Calculated properties

Crystal	Space group	Functional	Average phonon frequency of the Ni atoms [cm⁻¹]	Average phonon frequency of the S atoms [cm⁻¹]
pyrite-type nickel disulphide	Pa-3	r2SCAN	170	288